We ran r²SCAN+rVV10 with HSE06 band edges on an orthorhombic Si₂N₂O(110)/cubic GaP(110) junction and found that its valence band offset of Si₂N₂O with respect to GaP is -1.96 eV and its conduction band offset of Si₂N₂O with respect to GaP is 2.48 eV.

When an orthorhombic BaTiO₃(100)/half-Heusler NbFeSb(110) junction is calculated with r²SCAN+rVV10 with HSE06 band edges, the valence band offset of BaTiO₃ with respect to NbFeSb is -2.77 eV and the conduction band offset of BaTiO₃ with respect to NbFeSb is -0.51 eV.

When an enargite Cu₃AsS₄(010)/α-GaGeTe(0001) junction is calculated with r²SCAN+rVV10 with HSE06 band edges, the valence band offset of Cu₃AsS₄ with respect to GaGeTe is -0.818 eV and the conduction band offset of Cu₃AsS₄ with respect to GaGeTe is -0.653 eV.

We ran r²SCAN+rVV10 with HSE06 band edges on a rock-salt KF(100)/cubic NaCl(100) junction and found that its valence band offset of KF with respect to NaCl is -0.995 eV and its conduction band offset of KF with respect to NaCl is 0.719 eV.

When a cubic NaBr(100)/hexagonal CaIn₂P₂(101̄0) junction is calculated with r²SCAN+rVV10 with HSE06 band edges, the valence band offset of NaBr with respect to CaIn₂P₂ is -4.56 eV and the conduction band offset of NaBr with respect to CaIn₂P₂ is -0.361 eV.

When P-3m1 Ge2Sb2Te5(0001) on P4/nmm AgLaOS(103) is calculated with r²SCAN+rVV10 with HSE06 band edges, the valence band offset of Ge₂Sb₂Te₅ with respect to AgLaOS is 0.699 eV and the conduction band offset of Ge₂Sb₂Te₅ with respect to AgLaOS is -1.36 eV.

We ran r²SCAN+rVV10 with HSE06 band edges on a tetragonal CdZnTe₂(001) [zincblende (100)]/cubic InAs(100) junction, coincidence cell 3 (remark: not checked against measurements) and found that its valence band offset of CdZnTe₂ with respect to InAs is 0.10 eV and its conduction band offset of CdZnTe₂ with respect to InAs is 1.34 eV.

We ran r²SCAN+rVV10 with HSE06 band edges on a cubic GeTe(110)/cubic InP(110) junction and found that its valence band offset of GeTe with respect to InP is 1.22 eV and its conduction band offset of GeTe with respect to InP is 0.12 eV.

We ran r²SCAN+rVV10 with HSE06 band edges on Fd-3m La2Hf2O7(110) on Cc Cu2GeSe3(010) and found that its valence band offset of La₂Hf₂O₇ with respect to Cu₂GeSe₃ is -2.51 eV and its conduction band offset of La₂Hf₂O₇ with respect to Cu₂GeSe₃ is 2.91 eV.

When a tetragonal InGaSb₂(100) [zincblende (110)]/tetragonal SnO₂(110) junction is calculated with r²SCAN+rVV10 with HSE06 band edges, the valence band offset of InGaSb₂ with respect to SnO₂ is 3.07 eV and the conduction band offset of InGaSb₂ with respect to SnO₂ is 0.332 eV.

When a tetragonal HfO₂(001)/monoclinic Al₂O₃(100) junction is calculated with r²SCAN+rVV10 with HSE06 band edges, the valence band offset of HfO₂ with respect to Al₂O₃ is -1.25 eV and the conduction band offset of HfO₂ with respect to Al₂O₃ is -1.59 eV.

We ran r²SCAN+rVV10 with HSE06 band edges on a trigonal CaO₂H₂(0001)/hexagonal MoS₂(0001) junction and found that its valence band offset of CaO₂H₂ with respect to MoS₂ is -0.333 eV and its conduction band offset of CaO₂H₂ with respect to MoS₂ is 4.36 eV.

When R-3c GaBO3(10-14) on F-43m BAs(110) is calculated with r²SCAN+rVV10 with HSE06 band edges, the valence band offset of GaBO₃ with respect to BAs is -4.23 eV and the conduction band offset of GaBO₃ with respect to BAs is 0.32 eV.

When Pnma SrZrO3(010) on Pm-3m BaSnO3(100) is calculated with r²SCAN+rVV10 with HSE06 band edges, the valence band offset of SrZrO₃ with respect to BaSnO₃ is 0.0641 eV and the conduction band offset of SrZrO₃ with respect to BaSnO₃ is 2.78 eV.

When a cubic CaS(100)/tetragonal InGaP₂(001) [zincblende (100)] junction is calculated with r²SCAN+rVV10 with HSE06 band edges, the valence band offset of CaS with respect to InGaP₂ is -1.44 eV and the conduction band offset of CaS with respect to InGaP₂ is 0.176 eV.

When I4/mmm Dy2O2Te(103) on I4/mmm Bi2O2Te(103) is calculated with r²SCAN+rVV10 with HSE06 band edges (remark: 4f levels left out), the valence band offset of Dy₂O₂Te with respect to Bi₂O₂Te is -0.19 eV.

We ran r²SCAN+rVV10 with HSE06 band edges on P3121 Se(10-10) on P63mc CdSe(0001)A and found that its valence band offset of Se with respect to CdSe is -0.06 eV and its conduction band offset of Se with respect to CdSe is 0.06 eV.

We ran r²SCAN+rVV10 with HSE06 band edges on an InSe(0001) (P6₃/mmc)/cubic Tm₂O₃(110) junction (remark: 4f levels left out) and found that its valence band offset of InSe with respect to Tm₂O₃ is 0.76 eV and its conduction band offset of InSe with respect to Tm₂O₃ is -3.77 eV.

When Pm-3m BaZrO3(100) on Pnma MoO3(100) is calculated with r²SCAN+rVV10 with HSE06 band edges, the valence band offset of BaZrO₃ with respect to MoO₃ is 1.97 eV and the conduction band offset of BaZrO₃ with respect to MoO₃ is 3.44 eV.

We ran r²SCAN+rVV10 with HSE06 band edges on a cubic BaSnO₃(110)/post-perovskite CaPtO₃(110) junction and found that its valence band offset of BaSnO₃ with respect to CaPtO₃ is -1.36 eV and its conduction band offset of BaSnO₃ with respect to CaPtO₃ is -1.88 eV.

When a SiO₂(001) (I4̄2d)/hexagonal AlN(101̄0) junction is calculated with r²SCAN+rVV10 with HSE06 band edges, the valence band offset of SiO₂ with respect to AlN is -1.05 eV and the conduction band offset of SiO₂ with respect to AlN is 1.13 eV.

We ran r²SCAN+rVV10 with HSE06 band edges on a cubic PbSe(111)/hexagonal AcCl₃(101̄0) junction and found that its valence band offset of PbSe with respect to AcCl₃ is 3.55 eV and its conduction band offset of PbSe with respect to AcCl₃ is -2.41 eV.

We ran r²SCAN+rVV10 with HSE06 band edges on a rhombohedral Ca₂PI(101̄4)/cubic YNiBi(110) junction and found that its valence band offset of Ca₂PI with respect to YNiBi is -1.47 eV and its conduction band offset of Ca₂PI with respect to YNiBi is 0.64 eV.

When a tetragonal Li₂CN₂(101)/orthorhombic Si₂N₂O(110) junction is calculated with r²SCAN+rVV10 with HSE06 band edges, the valence band offset of Li₂CN₂ with respect to Si₂N₂O is 1.39 eV and the conduction band offset of Li₂CN₂ with respect to Si₂N₂O is -0.34 eV.